First-principles data

At the PBE+U level, tetragonal BaCo2F8 (space group I4/mmm) shows a volume of the unit cell of 555.7 Å³ and a number of atoms in the cell of 22.
At the DFT-r2SCAN level, trigonal CoRu2Al3 (space group P-3m1) shows a volume of the unit cell of 76.00 Å³ and a number of atoms in the cell of 6.
According to DFT-PBEsol, orthorhombic Fe3Ga2Ge4 (space group Cmcm) has a volume of the unit cell of 483.4 Å³, a number of atoms in the cell of 36 and a volume per atom of 13.43 Å³.
According to DFT-r2SCAN, AuNb29N50 (space group Amm2) has a volume of the unit cell (160 atoms) of 2075 Å³.